Calculated properties

InB2As3 (Imm2)
functional: PET-OMAD-S (machine-learned potential)
unit-cell volume: 208.6 Å³
number of atoms in the cell: 12

MgAlGaO4 (Imma)
functional: AM05
cell volume (Z = 4): 280.1 Å³
volume per atom: 10.00 Å³

β-LiPb (Pm-3m)
functional: DFT-PBEsol
cell volume V (2 atoms): 43.29 Å³
volume per atom: 21.64 Å³

Nb2MoW (Ama2)
functional: vdW-DF3-opt2
cell volume V: 270.9 Å³
number of formula units Z: 4

ZnCuAl4O8 (F-43m)
functional: DFT-PBEsol
cell volume: 530.0 Å³
number of formula units Z: 4

YbSnWO6 (P4mm)
functional: LDA+U
cell volume (Z = 1): 117.4 Å³

MnCo2Tl3 (P4/mmm)
functional: DFT-PBEsol
volume of the unit cell (Z = 1): 99.11 Å³

SiGeC2 (P-4m2)
functional: DFT (LDA)
unit cell volume: 43.71 Å³
number of formula units Z: 1
volume per atom: 10.93 Å³

CuAlOTe (P4/nmm)
functional: SevenNet-l3i5 (machine-learned potential)
unit-cell volume: 124.0 Å³
number of formula units Z: 2

EuY2Pt2 (R-3)
functional: DFT-r2SCAN
unit-cell volume (hexagonal axes): 1122 Å³
number of formula units Z: 9
volume per atom: 24.94 Å³

AgIn (P-6m2)
functional: PET-MAD-S 1.6 (machine-learned potential)
volume of the conventional unit cell (2 atoms): 41.30 Å³

ScInGaN3 (Imm2)
functional: PET-MAD-S 1.6+D3(BJ) (machine-learned potential)
unit cell volume: 131.7 Å³
number of atoms in the cell: 12
volume per atom: 10.98 Å³

rhombohedral BaTiO3 (R3m)
functional: PET-OMat-S (machine-learned potential)
cell volume (hexagonal axes): 203.5 Å³
number of atoms in the cell: 15

ZnSe (R3m)
functional: PET-MAD-S 1.6 (machine-learned potential)
unit cell volume (hexagonal axes, 36 atoms): 819.2 Å³

PdCo (R-3m)
functional: PET-OMat-S (machine-learned potential)
unit cell volume (hexagonal axes, Z = 3): 80.17 Å³

Sc2SnSe3S (Cm)
functional: DFT-r2SCAN
unit cell volume: 363.2 Å³
number of atoms in the cell: 14